Calculations on an oxygen-on-arsenic substitution in Ga5As3S3 in Pmm2, orthorhombic (1c position, (x, y, z) = (0.5, 0, 0.26)) with r2SCAN with HSE06 band edges yield a zero-phonon line energy E_ZPL for capture of an electron by the defect with charge 0 of 0.93 eV, a structural relaxation energy after a defect of charge 0 captures an electron of 0.70 eV, an average vibrational quantum for electron capture by a centre of charge 0 of 14 meV, a lower bound to the Huang-Rhys S factor for electron capture at a centre in charge state 0 of 50.6 and a classical NMP barrier (e⁻ capture, initial charge state 0) of 0.02 eV. Calculations on the silver vacancy in AgCsO in I4/mmm, tetragonal with r2SCAN+rVV10 with HSE06 band edges yield a zero-phonon line energy E_ZPL for capture of an electron by the defect with charge 0 of 1.58 eV, a structural relaxation energy after a defect of charge 0 captures an electron of 0.39 eV, an average vibrational quantum for electron capture by a centre of charge 0 of 35 meV, a lower bound to the Huang-Rhys S factor for electron capture at a centre in charge state 0 of 11.2, a classical NMP barrier (e⁻ capture, initial charge state 0) of 0.90 eV and a photoluminescence peak energy for radiative recombination of a conduction-band electron with the defect in charge state 0 of 1.19 eV. Calculations on a fluorine-on-oxygen substitution in V2CaO6 in C2/m, monoclinic (site multiplicity 4, Wyckoff letter i, coordinates 0.09, 0, 0.73) with r2SCAN with HSE06 band edges (remark: further charges may be stable) yield a ZPL energy for hole capture by the 0 charge state of 2.63 eV, a lattice relaxation energy for hole capture by the 0 charge state of 0.78 eV, a mean phonon energy ħω for hole capture at q = 0 of 89 meV, a lower limit of the Huang-Rhys parameter for hole capture at q = 0 of 8.8, a classical hole capture barrier (q = 0) of 1.10 eV and an emission peak energy for radiative hole capture in charge state 0 of 1.85 eV. With r2SCAN with HSE06 band edges, we obtain for Ag vacancy in AgZn3GaS5 in P1 (site 1a at 0.5 0.13 0.4) (remark: further charges may be stable) a zero-phonon line energy E_ZPL for capture of an electron by the defect with charge 0 of 2.53 eV, a structural relaxation energy after a defect of charge 0 captures an electron of 0.86 eV, an average vibrational quantum for electron capture by a centre of charge 0 of 17 meV, a lower bound to the Huang-Rhys S factor for electron capture at a centre in charge state 0 of 50.0, a classical NMP barrier (e⁻ capture, initial charge state 0) of 0.81 eV and a photoluminescence peak energy for radiative recombination of a conduction-band electron with the defect in charge state 0 of 1.67 eV. Calculations on a selenium-on-oxygen substitution in monoclinic ZrO2 in P21/c, monoclinic (at (0.43, 0.17, 0.66) on a 4e lattice site) with r2SCAN with HSE06 band edges (remark: further charges may be stable) yield a zero-phonon line energy E_ZPL for capture of an electron by the defect with charge +2 of 2.68 eV and a structural relaxation energy after a defect of charge +2 captures an electron of 2.08 eV. With r2SCAN with HSE06 band edges, we obtain for K on Ba's site in BaNdGaO4 in P212121 a zero-phonon line energy E_ZPL for capture of an electron by the defect with charge 0 of 4.57 eV, a structural relaxation energy after a defect of charge 0 captures an electron of 1.33 eV, an average vibrational quantum for electron capture by a centre of charge 0 of 49 meV, a lower bound to the Huang-Rhys S factor for electron capture at a centre in charge state 0 of 27.0, a classical NMP barrier (e⁻ capture, initial charge state 0) of 1.96 eV and a photoluminescence peak energy for radiative recombination of a conduction-band electron with the defect in charge state 0 of 3.24 eV. With r2SCAN with HSE06 band edges, we obtain for a cobalt-on-lithium substitution in Ca7LiGe3H3 in Pnma, orthorhombic (remark: further charges may be stable) a zero-phonon line energy E_ZPL for capture of an electron by the defect with charge +1 of 0.98 eV, a structural relaxation energy after a defect of charge +1 captures an electron of 0.41 eV, an average vibrational quantum for electron capture by a centre of charge +1 of 80 meV, a lower bound to the Huang-Rhys S factor for electron capture at a centre in charge state +1 of 5.1, a classical NMP barrier (e⁻ capture, initial charge state +1) of 0.20 eV and a photoluminescence peak energy for radiative recombination of a conduction-band electron with the defect in charge state +1 of 0.57 eV. With r2SCAN with HSE06 band edges, we obtain for a nickel-on-copper substitution in CuErS2 in Pnma, orthorhombic a ZPL energy for hole capture by the -1 charge state of 1.60 eV, a lattice relaxation energy for hole capture by the -1 charge state of 0.35 eV, a mean phonon energy ħω for hole capture at q = -1 of 20 meV, a lower limit of the Huang-Rhys parameter for hole capture at q = -1 of 17.6, a classical hole capture barrier (q = -1) of 1.10 eV and an emission peak energy for radiative hole capture in charge state -1 of 1.25 eV.